Calculated properties

| Formula | Symmetry | Case | Functional | Remark | γ_surf [J/m2] |
|---|---|---|---|---|---|
| CuMgP(110) surface | No. 216 | 8.2 Å thick | N12-SX | doubtful: it includes the strain energy of another functional's geometry | 0.8 |
| GaHo2Si(012) surface | No. 11 | - | r2SCAN | - | 1.2 |
| barium hexafluorosilicate (BaSiF6) | No. 225 | (110) face, 12.1 Å thick | r2SCAN+D4 | - | 0.5 |
| NiPdPtCo(100) surface | No. 119 | 5.6 Å thick | vdW-DF-cx | doubtful: it includes the strain energy of another functional's geometry | 2.6 |
| Cs4Rb8Cu12SbO32As7(11-23) surface | No. 160 | - | r2SCAN | may be polar | 0.6 |
| PdTa5(110) surface | No. 123 | 4.6 Å thick | r2SCAN+SOC | doubtful: it includes the strain energy of another functional's geometry | 2.5 |
| matlockite-type BaFCl(100) surface | - | 8.7 Å thick | SevenNet-l3i5 (machine-learned potential) | - | 0.3 |
| WCd3Hg8Te12(101) surface | No. 1 | - | r2SCAN+rVV10 | perhaps lowered by a distortion | 0.3 |
| W3V3B8(110) surface | No. 25 | - | r2SCAN | - | 2.7 |
| ScAgCd | I4mm | (001) surface | r2SCAN+rVV10 | - | 1.3 |
| alpha-manganese telluride(10-11) surface | No. 194 | - | r2SCAN+rVV10 | may be polar | 0.7 |
| ZrMgAc2Te6(110) surface | No. 14 | - | r2SCAN+rVV10 | - | 0.6 |
| Ru3Tc(100) surface | No. 51 | - | r2SCAN | - | 2.7 |
| CsCl-type cesium auride(221) surface | - | - | r2SCAN | - | 0.2 |
| Al2In3Pt2(010) surface | No. 71 | - | r2SCAN | - | 0.7 |
| W2AgYO8(010) surface | No. 12 | terminated by Y over 2 O and W | r2SCAN | - | 0.9 |
| BiLa2O2(112) surface | No. 72 | - | r2SCAN | - | 0.8 |
| CuYCaTe3(10-1) surface | No. 11 | terminated by Ca over Te | r2SCAN+rVV10 | - | 0.5 |
| KTaWO6 | Ima2 | (013) surface | r2SCAN | - | 0.8 |
| ThCr2Si2-type Ir2LuSi2(105) surface | No. 139 | - | r2SCAN | - | 2.0 |
| Co8NbHf2Sc(01-12) surface | No. 160 | - | r2SCAN | - | 2.5 |